[r2SCAN+rVV10] Li2ReBr6 in R-3: unit cell volume (hexagonal axes) = 683.4 Å³, number of formula units Z = 3, volume per atom = 25.31 Å³